Calculated properties

Q: What does SevenNet-0 (machine-learned potential) give for Nb4CuAl in I422 (remark: without LO-TO splitting)?
A: The top zone-centre optical mode is 289 cm-1.

Q: What does PET-OMat-S (machine-learned potential) give for CoNi2Ga3 in P4/mmm?
A: The E_f is -0.32 eV atom⁻¹.